Computed values

## Y2Ag3SnS6 (C2/m)
r2SCAN results
product of resistivity and electron mean free path along the least favourable axis: 120 ×10⁻¹⁶ Ω m²

## ZrVB2 (Amm2)
r2SCAN results
product of resistivity and electron mean free path along the least favourable axis: 30.1 ×10⁻¹⁶ Ω m²

## ZrCoP (P21/m)
r2SCAN results
product of resistivity and electron mean free path along the least favourable axis: 53.5 ×10⁻¹⁶ Ω m²

## CrNi5Sb (P4/mmm)
r2SCAN results
product of resistivity and electron mean free path along the least favourable axis: 20.8 ×10⁻¹⁶ Ω m²
current spin polarisation P: 63 %

## Ni5PtAl6 (Cmmm)
r2SCAN results
product of resistivity and electron mean free path along the least favourable axis: 9.48 ×10⁻¹⁶ Ω m²

## TaNbMnB4 (Imm2)
r2SCAN results
product of resistivity and electron mean free path along the least favourable axis: 21.9 ×10⁻¹⁶ Ω m²
current spin polarisation P: -35 %

## Zr3Ag4 (I4/mmm)
r2SCAN results
product of resistivity and electron mean free path along the least favourable axis: 44.5 ×10⁻¹⁶ Ω m²

## Sc3AgAu2 (P4/mmm)
r2SCAN results
product of resistivity and electron mean free path along the least favourable axis: 12.9 ×10⁻¹⁶ Ω m²

## CaNi2Zn10 (Fmmm)
r2SCAN results
product of resistivity and electron mean free path along the least favourable axis: 14.3 ×10⁻¹⁶ Ω m²

## Tl3RhCl7 (Cm)
r²SCAN+rVV10 results
product of resistivity and electron mean free path along the least favourable axis: 84.8 ×10⁻¹⁶ Ω m²

## Sr3Cu4Zn4 (Immm)
r2SCAN results
product of resistivity and electron mean free path along the least favourable axis: 15.2 ×10⁻¹⁶ Ω m²

## CaIr2Zn3 (P6/mmm)
r2SCAN results
product of resistivity and electron mean free path along the least favourable axis: 34.1 ×10⁻¹⁶ Ω m²

## VCuSn2 (P4/nmm)
r2SCAN results
product of resistivity and electron mean free path along the least favourable axis: 47.6 ×10⁻¹⁶ Ω m²

## Cu3P (P-3m1)
r2SCAN results
product of resistivity and electron mean free path along the least favourable axis: 54.0 ×10⁻¹⁶ Ω m²

## Pt4AlSi3 (Pm)
r2SCAN results
product of resistivity and electron mean free path along the least favourable axis: 26.8 ×10⁻¹⁶ Ω m²

## IrAgIn4 (I4/mcm)
r2SCAN results
product of resistivity and electron mean free path along the least favourable axis: 19.7 ×10⁻¹⁶ Ω m²

## Ba2GeBiAs (P21/m)
r²SCAN+rVV10 results
product of resistivity and electron mean free path along the least favourable axis: 287 ×10⁻¹⁶ Ω m²

## Sc2Ni2Si (C2/c)
r2SCAN results
product of resistivity and electron mean free path along the least favourable axis: 27.9 ×10⁻¹⁶ Ω m²

## Ti3CoBe8 (R3m)
r2SCAN results
product of resistivity and electron mean free path along the least favourable axis: 435 ×10⁻¹⁶ Ω m²
current spin polarisation P: -60 %

## ZrMnRu2 (P4/mmm)
r2SCAN results
product of resistivity and electron mean free path along the least favourable axis: 13.2 ×10⁻¹⁶ Ω m²
current spin polarisation P: -4 %

## Ac3As2Se (Immm)
r²SCAN+rVV10 results
product of resistivity and electron mean free path along the least favourable axis: 31.4 ×10⁻¹⁶ Ω m²

## Sc3MnPd12 (P4/mmm)
r2SCAN results
product of resistivity and electron mean free path along the least favourable axis: 16.5 ×10⁻¹⁶ Ω m²
current spin polarisation P: -15 %

## BaRh3Ga2 (P6/mmm)
r2SCAN results
product of resistivity and electron mean free path along the least favourable axis: 26.5 ×10⁻¹⁶ Ω m²

## Sc6Ir2O (P21/c)
r2SCAN results
product of resistivity and electron mean free path along the least favourable axis: 36.9 ×10⁻¹⁶ Ω m²